Calculated properties

| Crystal | Symmetry | System | Functional | Remark | Result |
|---|---|---|---|---|---|
| scandium rhodium germanide (ScRh3Ge2) | Imma | interstitial He | r²SCAN | - | binding energy of one added He atom -1.30 eV; volume that one added He atom takes up 3.5 Å³; change of the cell's net moment with one He atom added 0.00 μB |
| scandium copper arsenide (ScCu4As2) | P42/mnm | interstitial He | r²SCAN | in a cell of 28 atoms | binding energy of one added He atom -2.19 eV; volume that one added He atom takes up 11.1 Å³ |